Simulation summary

compound & space group & theory & result \\
\hline
ZnZr8N4 & I4/m & r2SCAN meta-GGA & cell volume 421.5 Å³; number of atoms in the cell 26; volume per atom 16.21 Å³ \\
SnSi2CGe2 & Imm2 & GGA-PBEsol & conventional cell volume (12 atoms) 228.2 Å³; volume per atom 19.02 Å³ \\
rhombohedral Ir$_3$RuTe$_8$ & R$\bar{3}$, no. 148 & SevenNet-0 (machine-learned potential) & unit cell volume (hexagonal axes, 36 atoms) 830.7 Å³ \\
tetragonal MgCdSTe & P4/mmm, no. 123 & PET-MAD-S 1.6 (machine-learned potential) & volume of the conventional unit cell 94.38 Å³; number of formula units Z 1 \\
PtNiGeSi & Pm & MACE-MPA-0 (machine-learned potential) & volume of the unit cell 115.7 Å³; number of formula units Z 2; volume per atom 14.46 Å³ \\
monoclinic silver metaphosphate & P2$_1$/c, no. 14 & r2SCAN meta-GGA & volume of the conventional unit cell (20 atoms) 264.4 Å³ \\
tetragonal BiCo$_2$MoO$_4$NF$_2$ & I4mm, no. 107 & r2SCAN+rVV10 & unit cell volume (22 atoms) 274.3 Å³ \\
monoclinic CoNiGeSi & P2$_1$, no. 4 & GGA-PBEsol & volume of the unit cell 92.53 Å³; number of atoms in the cell 8; volume per atom 11.57 Å³ \\